First-principles data

Ni3Si (Pm-3m) / HSE / theoretical band gap 0.00 eV; vs experiment: band gap 0 eV (metallic, no gap)
Hg2CdTe3 (Cc), Hg vacancy, site 4a at 0 0.08 0 / HSE (remark: further charges may be stable) / transition level above valence band (+2/0) 0.02 eV / transition level below conduction band (+2/0) 0.45 eV / transition level above valence band (0/-2) 0.25 eV / transition level below conduction band (0/-2) 0.23 eV
Na$_2$HgO$_2$ (I4/mmm), point defect V$_\text{O}$, growth conditions giving the lowest defect formation energy / r2SCAN with HSE06 band edges (remark: further charges may be stable) / formation energy with Fermi level in mid gap 0.34 eV
HfTaS2Se2 (No. 156), Te substituting for S (next to 3 Hf), 1 of 8 replaced / optB88-vdW (remark: doubtful: it includes the strain energy of another functional's geometry) / substitution energy 1.74 eV
MgIn$_2$SnO$_6$ (R3), conduction electrons / r2SCAN with spin–orbit coupling / Seebeck coefficient at 300 K (doping 1e+18 per cm³) -316 μV/K / Seebeck coefficient at 300 K (doping 1e+19 per cm³) -138 μV/K / Seebeck coefficient at 300 K (doping 1e+20 per cm³) -37 μV/K
K2(H6TeO6)(SeO4) (C2/c), (11-1) surface, ending in KO (out of KO2) over O (out of OSe), Se (out of OSe), O, H, O (out of KO2) and 2 H / r²SCAN / outer atoms move out from slab middle (O) -0.09 Å / outer atoms move out from slab middle (K) -0.26 Å
Mg$_2$Pd$_2$Al (C2/c) / r²SCAN / interband ε2 (3 eV) 8.3 / interband ε2 (5 eV) 4.3
In8As7P (F-43m) / HSE06 with spin–orbit coupling / undoped Seebeck coefficient with scattering by density of states (300 K) -742 μV/K / undoped Seebeck coefficient with scattering by density of states (600 K) -348 μV/K / undoped Seebeck coefficient with scattering by density of states (900 K) -219 μV/K